{"formula": "MoTeSe", "sg": "P63mc", "xc": "a learned potential, harmonic, on a structure that the potential relaxed and DFT didn't", "upper-to-lower edge frequency ratio of the lowest phonon band gap (machine-learning potential, 1 if no gap)": 1.24, "MLIP zero-point energy E_ZPE [meV/atom]": 33.8, "vibrational entropy at 298 K from a machine-learning potential [J/(mol K)]": 95.4}
{"formula": "orthorhombic Ba2MgGa3", "sg": "Imm2", "xc": "DFT (r2SCAN)", "energy above hull (E_hull) [meV/atom]": 62, "atomisation energy per atom [eV atom⁻¹]": 2.80, "electronic density of states at the Fermi level N(E_F) [per eV per atom]": 0.38, "bare electronic specific heat coefficient γ [mJ/(mol K²)]": 5.28, "density [g/cm3]": 4.64}
{"formula": "trigonal Sn2Sb2Se5", "sg": "P-3m1", "xc": "r²SCAN+rVV10", "phonon entropy S_ph(50 K) [J/(mol K)]": 74.7, "phonon entropy S_ph(100 K) [J/(mol K)]": 185.4, "phonon entropy S_ph(200 K) [J/(mol K)]": 326.7, "phonon entropy S_ph(298 K) [J/(mol K)]": 414.0, "phonon entropy S_ph(600 K) [J/(mol K)]": 568.8, "phonon entropy S_ph(1000 K) [J/(mol K)]": 683.1, "measured": "Sn2Sb2Se5 (phase not stated): standard entropy = 396.8 J/(mol K) (298 K, EMF)"}
{"formula": "monoclinic FeCo2", "sg": "C2/m", "xc": "DFT (r2SCAN)", "energy above hull (E_hull) [meV/atom]": 27, "atomisation energy per atom [eV atom⁻¹]": 4.83, "electronic density of states at the Fermi level N(E_F) [per eV per atom]": 0.67, "bare electronic specific heat coefficient γ [mJ/(mol K²)]": 4.74, "density [g/cm3]": 8.54}